Compound, Space group, Method, Result
hexagonal Al3BeGe2Sc3, P-62m, r2SCAN, unit cell volume 151.7 Å³; number of atoms in the cell 9
CaYSn2, P4/mmm, LDA, unit cell volume (Z = 1) 101.6 Å³